DFT results

## Te (No. 12)
r2SCAN+rVV10 results
linear strain along a (%) per 1% increase in volume: 0.57
per cent change in b-axis length for a unit-cell volume change of 1 per cent: 0.41
percentage change in lattice constant c for a volume change of 1%: 0.01

## B27 FeB
DFT (r2SCAN) results
remark: In frozen waves, with the same functional and other k-points, the mode nearest to the one at 517 cm⁻¹ lies at 538, so that frequency is doubtful
linear strain along a (%) per 1% increase in volume: 0.40
per cent change in b-axis length for a unit-cell volume change of 1 per cent: 0.25
percentage change in lattice constant c for a volume change of 1%: 0.34

## CaNb₄O₁₁ (No. 182)
DFT (r2SCAN) results
linear strain along a (%) per 1% increase in volume: 0.37
percentage change in lattice constant c for a volume change of 1%: 0.27

## Ca2CrSbO6 (P21/c)
r2SCAN+U results
linear strain along a (%) per 1% increase in volume: 0.34
per cent change in b-axis length for a unit-cell volume change of 1 per cent: 0.32
percentage change in lattice constant c for a volume change of 1%: 0.35

## Cs₃In₂Br₉ (No. 194)
r2SCAN+rVV10 results
linear strain along a (%) per 1% increase in volume: 0.32
percentage change in lattice constant c for a volume change of 1%: 0.37

## CaZn₂As₂ (No. 164)
DFT (r2SCAN) results
linear strain along a (%) per 1% increase in volume: 0.30
percentage change in lattice constant c for a volume change of 1%: 0.39

## Sc6RhTe2 (P-62m)
DFT (r2SCAN) results
remark: In frozen waves, with the same functional and other k-points, the mode nearest to the one at 32 cm⁻¹ lies at 27i, so that frequency is doubtful
linear strain along a (%) per 1% increase in volume: 0.30
percentage change in lattice constant c for a volume change of 1%: 0.39

## Pd(NO₃)₂ (No. 14)
r2SCAN+rVV10 results
linear strain along a (%) per 1% increase in volume: 0.73
per cent change in b-axis length for a unit-cell volume change of 1 per cent: 0.16
percentage change in lattice constant c for a volume change of 1%: 0.00

## VO2(B) (C2/m)
r2SCAN+U results
linear strain along a (%) per 1% increase in volume: 0.29
per cent change in b-axis length for a unit-cell volume change of 1 per cent: 0.21
percentage change in lattice constant c for a volume change of 1%: 0.44

## In2SnO5 (Cmcm)
DFT (r2SCAN) results
linear strain along a (%) per 1% increase in volume: 0.36
per cent change in b-axis length for a unit-cell volume change of 1 per cent: 0.32
percentage change in lattice constant c for a volume change of 1%: 0.32

## NiGaF₆ (No. 148)
r2SCAN+U results
linear strain along a (%) per 1% increase in volume: 0.50
percentage change in lattice constant c for a volume change of 1%: 0.00

## CoNb₄S₈ (No. 194)
DFT (r2SCAN) results
linear strain along a (%) per 1% increase in volume: 0.22
percentage change in lattice constant c for a volume change of 1%: 0.56